PET-OMat-S (machine-learned potential) gives MnNa₃Cl₅ (I4/mcm) a unit cell volume (36 atoms) of 898.5 Å³.

MACE-MPA-0 (machine-learned potential) gives TaMoN₂ (P6₃/mmc) a unit cell volume (Z = 2) of 83.23 Å³.